Calculated properties

formula & space group & functional & energy above hull [meV/atom] & cohesive energy [eV/atom] & density [g/cm³] & formation energy with spin-orbit coupling [eV/atom] \\
\hline
Cs$_{2}$CdSnF$_{6}$ & P4/mmm, No. 123 & r²SCAN & 75 & 3.74 & 5.17 & -2.642 \\